Simulation summary

VASP (PBE) run on NV⁻ center in diamond with Si at the back site finished: D = 2692 MHz, rhombic zero-field splitting = 91.4 MHz, ¹³C anisotropic hyperfine parameter b (C1 site) = 23.9 MHz